Calculated properties

We ran r2SCAN+U on quadruple perovskite CaCu3Mn4O12 in Im-3 (at 600 K) and found that its κ_lat without phonon-isotope scattering is 7.9 W/(m·K), its isochoric volumetric heat capacity is 4.10 MJ/(m³ K), its heat-capacity-weighted anharmonic linewidth-to-frequency ratio in percent is 2.5 and its force from third-order IFCs as % of that from second-order IFCs at classical thermal displacements is 21.